Simulation summary

Formula, Symmetry, Functional, Result
K2AuSb, "Cmcm, #63", r2SCAN+rVV10, elastic stiffness constant C11 42.6 GPa; elastic stiffness constant C12 12.4 GPa; elastic stiffness constant C13 5.6 GPa; elastic stiffness constant C22 44.3 GPa; elastic stiffness constant C23 22.6 GPa; elastic stiffness constant C33 29.5 GPa
Hg2CdSe3, "Cc, #9", r2SCAN+rVV10, elastic stiffness constant C11 75.7 GPa; elastic stiffness constant C12 44.4 GPa; elastic stiffness constant C13 40.1 GPa; elastic stiffness constant C22 75.8 GPa; elastic stiffness constant C23 40.1 GPa; elastic stiffness constant C33 80.5 GPa
Ti6P2N, C2/m, r²SCAN, elastic stiffness constant C44 118 GPa; elastic stiffness constant C55 102 GPa; elastic stiffness constant C66 120 GPa; elastic stiffness constant C15 9.7 GPa; elastic stiffness constant C25 -7.6 GPa; elastic stiffness constant C35 -0.3 GPa
LiPrO2, "P2_1/c, #14", r²SCAN, elastic stiffness constant C46 2.6 GPa
Ba3In2Si2, Immm, r²SCAN, elastic stiffness constant C44 19.9 GPa; elastic stiffness constant C55 14.2 GPa; elastic stiffness constant C66 28.5 GPa
C11H16N2O6Zn, "P1, #1", r2SCAN+rVV10, elastic stiffness constant C11 39.7 GPa; elastic stiffness constant C12 19.5 GPa; elastic stiffness constant C13 25.6 GPa; elastic stiffness constant C22 32.5 GPa; elastic stiffness constant C23 20.4 GPa; elastic stiffness constant C33 118 GPa
Zr4Ga2S, "C2/m, #12", r²SCAN, elastic stiffness constant C46 17.7 GPa
BiCrAsO6, "C2, #5", r2SCAN+U, elastic stiffness constant C46 -41.5 GPa
Zr2Nb4Al3C3, "C2/c, #15", r²SCAN, elastic stiffness constant C11 317 GPa; elastic stiffness constant C12 103 GPa; elastic stiffness constant C13 90.8 GPa; elastic stiffness constant C22 315 GPa; elastic stiffness constant C23 89.3 GPa; elastic stiffness constant C33 296 GPa
BaRuSbO6, P312, r²SCAN, elastic stiffness constant C11 203 GPa; elastic stiffness constant C12 104 GPa; elastic stiffness constant C13 56.1 GPa; elastic stiffness constant C33 110 GPa; elastic stiffness constant C44 35.2 GPa; elastic stiffness constant C15 -15.5 GPa
CsGdZnSe3, Cmcm, r2SCAN+rVV10, elastic stiffness constant C44 8.9 GPa; elastic stiffness constant C55 24.0 GPa; elastic stiffness constant C66 17.6 GPa
GaAl2Sb3, "Cc, #9", r2SCAN+rVV10, elastic stiffness constant C46 -8.9 GPa
CrTaO4, "P2_1/c, #14", r2SCAN+U, elastic stiffness constant C44 157 GPa; elastic stiffness constant C55 116 GPa; elastic stiffness constant C66 197 GPa; elastic stiffness constant C15 39.0 GPa; elastic stiffness constant C25 -28.3 GPa; elastic stiffness constant C35 31.4 GPa
CaAg2Al3, "P6/mmm, #191", r²SCAN, elastic stiffness constant C11 145 GPa; elastic stiffness constant C12 41.3 GPa; elastic stiffness constant C13 44.2 GPa; elastic stiffness constant C33 184 GPa; elastic stiffness constant C44 52.9 GPa
LaNiAl11, "C2/m, #12", r²SCAN, elastic stiffness constant C46 -8.1 GPa
Lu2Pd2In, P4/mbm, r²SCAN, elastic stiffness constant C11 145 GPa; elastic stiffness constant C12 81.4 GPa; elastic stiffness constant C13 82.2 GPa; elastic stiffness constant C33 126 GPa; elastic stiffness constant C44 47.2 GPa; elastic stiffness constant C66 42.0 GPa
La3Ru2Ge4, C2/m, r²SCAN, elastic stiffness constant C11 119 GPa; elastic stiffness constant C12 78.8 GPa; elastic stiffness constant C13 51.3 GPa; elastic stiffness constant C22 147 GPa; elastic stiffness constant C23 52.0 GPa; elastic stiffness constant C33 184 GPa
YCu4Al8Si, "I4/mmm, #139", r²SCAN, elastic stiffness constant C11 188 GPa; elastic stiffness constant C12 65.7 GPa; elastic stiffness constant C13 67.8 GPa; elastic stiffness constant C33 195 GPa; elastic stiffness constant C44 76.2 GPa; elastic stiffness constant C66 78.8 GPa
RuAsSe, "P2_1, #4", r²SCAN, elastic stiffness constant C11 281 GPa; elastic stiffness constant C12 68.4 GPa; elastic stiffness constant C13 74.4 GPa; elastic stiffness constant C22 341 GPa; elastic stiffness constant C23 64.9 GPa; elastic stiffness constant C33 289 GPa
Sr2AuGa, Amm2, r²SCAN, elastic stiffness constant C44 19.8 GPa; elastic stiffness constant C55 16.0 GPa; elastic stiffness constant C66 13.4 GPa
NbMnSi, "Pnma, #62", r²SCAN, elastic stiffness constant C44 148 GPa; elastic stiffness constant C55 118 GPa; elastic stiffness constant C66 176 GPa
Nb3Rh2In3, "P-62m, #189", r²SCAN, elastic stiffness constant C11 241 GPa; elastic stiffness constant C12 127 GPa; elastic stiffness constant C13 107 GPa; elastic stiffness constant C33 281 GPa; elastic stiffness constant C44 76.8 GPa
RbSb, "P2_12_12_1, #19", r2SCAN+rVV10, elastic stiffness constant C44 4.8 GPa; elastic stiffness constant C55 9.7 GPa; elastic stiffness constant C66 2.9 GPa
AgBiSn2Se4, "P2/m, #10", r2SCAN+rVV10, elastic stiffness constant C11 95.0 GPa; elastic stiffness constant C12 41.5 GPa; elastic stiffness constant C13 49.5 GPa; elastic stiffness constant C22 89.3 GPa; elastic stiffness constant C23 51.1 GPa; elastic stiffness constant C33 80.1 GPa
Ag3Au2, "Immm, #71", r²SCAN, elastic stiffness constant C44 42.3 GPa; elastic stiffness constant C55 16.7 GPa; elastic stiffness constant C66 42.3 GPa
TaMnP, "Pnma, #62", r²SCAN, elastic stiffness constant C44 150 GPa; elastic stiffness constant C55 118 GPa; elastic stiffness constant C66 174 GPa
Zr6CuIn2, "P-62m, #189", r²SCAN, elastic stiffness constant C11 178 GPa; elastic stiffness constant C12 75.7 GPa; elastic stiffness constant C13 73.3 GPa; elastic stiffness constant C33 158 GPa; elastic stiffness constant C44 56.6 GPa
Sr3Cr2O8, "C2, #5", r2SCAN+U, elastic stiffness constant C44 34.1 GPa; elastic stiffness constant C55 35.5 GPa; elastic stiffness constant C66 36.2 GPa; elastic stiffness constant C15 3.8 GPa; elastic stiffness constant C25 -5.3 GPa; elastic stiffness constant C35 0.8 GPa
β-LiSn, -, r²SCAN, elastic stiffness constant C11 71.2 GPa; elastic stiffness constant C12 19.8 GPa; elastic stiffness constant C13 23.6 GPa; elastic stiffness constant C33 78.9 GPa; elastic stiffness constant C44 21.7 GPa; elastic stiffness constant C66 8.1 GPa
ZrNi2Cu, Pmmn, r²SCAN, elastic stiffness constant C44 53.7 GPa; elastic stiffness constant C55 39.3 GPa; elastic stiffness constant C66 54.6 GPa
Y6IrSe5, "C2/m, #12", r²SCAN, elastic stiffness constant C44 48.9 GPa; elastic stiffness constant C55 47.9 GPa; elastic stiffness constant C66 40.1 GPa; elastic stiffness constant C15 -8.6 GPa; elastic stiffness constant C25 12.0 GPa; elastic stiffness constant C35 2.2 GPa
TiVO3, "R3c, #161", r2SCAN+U and HSE06, elastic stiffness constant C11 305 GPa; elastic stiffness constant C12 138 GPa; elastic stiffness constant C13 146 GPa; elastic stiffness constant C33 290 GPa; elastic stiffness constant C44 87.5 GPa; elastic stiffness constant C14 -4.0 GPa